Computed values

| Crystal | Symmetry | Theory | Remark | Result |
|---|---|---|---|---|
| tetragonal Cu2Ag | I4/mmm, #139 | rMS-RPBEl | - | unit cell volume 80.56 Å³; number of atoms in the cell 6 |
| trigonal Ti6Sc2O | P-3m1, #164 | PBEsol | - | unit cell volume (9 atoms) 148.2 Å³ |
| CoPb2TeO6 | Fm-3m | r2SCAN | not the ground state | unit cell volume 504.4 Å³; number of atoms in the cell 40 |
| Ba5SrPd4Cd4 | C2/m | r2SCAN | - | volume of the unit cell 894.6 Å³; number of atoms in the cell 28 |
| 9R-ZnS | R3m | Stillinger-Weber (force field) | - | unit cell volume (hexagonal axes, 18 atoms) 355.5 Å³ |
| Sr2HoIrO6 | C2/m | r2SCAN | - | conventional cell volume 273.2 Å³; number of formula units Z 2; volume per atom 13.66 Å³ |
| rhombohedral Zr5Al2C3 | R-3m, #166 | LDA | - | unit cell volume (hexagonal axes) 474.6 Å³; number of atoms in the cell 30 |
| orthorhombic NaBa2AlO4 | Cmc2_1, #36 | r2SCAN | - | volume of the unit cell 538.2 Å³; number of atoms in the cell 32; volume per atom 16.82 Å³ |
| TiNb3Se6 | P6322 | r2SCAN | - | conventional cell volume 414.6 Å³; number of formula units Z 2 |
| tetragonal PbMgS2 | I4/mcm, #140 | r²SCAN+rVV10 | - | unit cell volume 345.8 Å³; number of atoms in the cell 16; volume per atom 21.61 Å³ |
| tetragonal Ca4GeTe5 | I4/mmm, #139 | PBEsol | - | volume of the unit cell (Z = 2) 603.1 Å³ |
| tetragonal ScKF4 | P4/mmm, #123 | WC | - | volume of the conventional unit cell (6 atoms) 79.83 Å³ |
| tetragonal YTa2Ni2 | I4/mmm, #139 | r2SCAN | - | unit cell volume (Z = 2) 179.3 Å³ |
| zinc-blende GeSi | F-43m, #216 | r²SCAN+rVV10 | - | volume of the unit cell 169.4 Å³; number of formula units Z 4 |
| Sn2SiTe2SeS | Cm | r2SCAN | - | unit cell volume (Z = 2) 492.3 Å³ |
| Pd5Au2Sb | I4/mmm | PET-OMat-S (machine-learned potential) | - | cell volume V 265.0 Å³; number of atoms in the cell 16 |
| monoclinic BaCaSiO4 | P2_1/m, #11 | r2SCAN | - | volume of the unit cell (Z = 2) 211.7 Å³; volume per atom 15.12 Å³ |
| Cs2SnAs2 | Ibam | r2SCAN | - | unit-cell volume 811.0 Å³; number of formula units Z 4 |
| MnGe | P213 | SevenNet-0 (machine-learned potential) | - | cell volume (Z = 4) 108.3 Å³ |
| trigonal GaAlP2 | P3m1, #156 | PET-OMAD-S (machine-learned potential) | - | cell volume (8 atoms) 162.4 Å³ |
| AuNbN2 | R-3m | r2SCAN | - | cell volume V (hexagonal axes, Z = 3) 160.3 Å³ |
| ThCr2Si2-type BaPd2As2 | I4/mmm | r²SCAN+rVV10 | - | unit-cell volume 209.2 Å³; number of atoms in the cell 10 |
| Fr3MnO4 | Imm2 | r²SCAN+U+rVV10 | - | unit cell volume 385.6 Å³; number of atoms in the cell 16 |
| orthorhombic Dy3Cu4Ge4 | Immm, #71 | r2SCAN | - | unit cell volume (Z = 2) 381.5 Å³; volume per atom 17.34 Å³ |
| LuVSe4 | I41/amd | r2SCAN | - | unit cell volume (Z = 4) 643.4 Å³ |
| monoclinic MgCd2S2Se | Cm, #8 | r2SCAN | - | unit cell volume 307.4 Å³; number of atoms in the cell 12 |
| tetragonal Pd4Te | P-42_1c, #114 | PET-MAD-S 1.6 (machine-learned potential) | - | cell volume 171.4 Å³; number of atoms in the cell 10 |
| rhombohedral Pb3Te4 | R-3m, #166 | r²SCAN+rVV10 | - | volume of the unit cell (hexagonal axes) 710.9 Å³; number of atoms in the cell 21; volume per atom 33.85 Å³ |
| hexagonal RaSrMn2O6 | P6_3/mmc, #194 | r²SCAN+U | - | volume of the unit cell (Z = 2) 251.4 Å³; volume per atom 12.57 Å³ |
| monoclinic KNaFeF5 | C2/m, #12 | PBE+U | - | volume of the conventional unit cell (Z = 4) 473.3 Å³ |
| cubic uranium antimonide | Pm-3m, #221 | r2SCAN | - | cell volume V 53.16 Å³; number of atoms in the cell 2 |
| trigonal ZnAl2 | P-3m1, #164 | PBEsol | - | volume of the unit cell 46.83 Å³; number of atoms in the cell 3; volume per atom 15.61 Å³ |